First-principles data

[r²SCAN+rVV10] monoclinic K3LaBi2S6 (C2/m): quadrupole coupling size (Bi) = 8.25 MHz, highest NQR line (Bi) = 1.37 MHz